First-principles data

hybrid DFT (HSE06) run on trigonal CuAsTe2 in P3m1 finished: unit cell volume = 103.0 Å³, number of formula units Z = 1
DFT (r2SCAN) run on rhombohedral Bi16Sc15ZrS48 in R3 finished: unit cell volume (hexagonal axes, Z = 3) = 5770 Å³
r²SCAN+D3(BJ)+SOC run on TiHfZrTaSe8 in P2/m finished: volume of the unit cell = 283.7 Å³, number of formula units Z = 1, volume per atom = 23.64 Å³
SevenNet-l3i5 (machine-learned potential) run on α-Ta2C finished: conventional cell volume = 42.10 Å³, number of atoms in the cell = 3, volume per atom = 14.03 Å³
DFT (r2SCAN) run on tetragonal Cu9Au2Ge in P4/mmm finished: cell volume = 153.8 Å³, number of formula units Z = 1
DFT (PBEsol) run on δ-WN in P-6m2 finished: cell volume (Z = 1) = 20.15 Å³
DFT (PBE) run on HfZrGe2O8 in I-4 finished: unit cell volume = 255.6 Å³, number of atoms in the cell = 24
DFT (PBEsol) run on orthorhombic LaRu2GeN in Cmcm finished: cell volume (Z = 4) = 318.7 Å³